First-principles data

SevenNet-0 (machine-learned potential) gives Sr₂CaZn₃ [P4/mmm, #123] a volume of the unit cell (Z = 1) of 170.9 Å³.
MACE-MPA-0 (machine-learned potential) predicts that zinc blende CdSe has a volume of the unit cell of 242.4 Å³ and a number of formula units Z of 4.
r2SCAN+U predicts that Y₂BiPuO₈ [Cmmm, #65] has a volume of the unit cell of 348.7 Å³ and a number of atoms in the cell of 24.
r2SCAN+rVV10 predicts that Cu₄TiTe₄ [P-43m, #215] has a volume of the unit cell (9 atoms) of 210.7 Å³ and a volume per atom of 23.41 Å³.
r2SCAN gives TiNi₂Zn [Fm-3m, #225] a volume of the unit cell of 196.8 Å³ and a number of atoms in the cell of 16.
r2SCAN+D3 gives MgF2·4H2O [P21/c] a volume of the unit cell of 248.7 Å³, a number of formula units Z of 2 and a volume per atom of 8.290 Å³.
PBEsol gives ScIn₂ [P6/mmm, #191] a volume of the unit cell (Z = 1) of 66.53 Å³ and a volume per atom of 22.18 Å³.
SevenNet-l3i5+D3(BJ) (machine-learned potential) predicts that In₂CS [R3m, #160] has a volume of the unit cell (hexagonal axes) of 248.2 Å³ and a number of atoms in the cell of 12.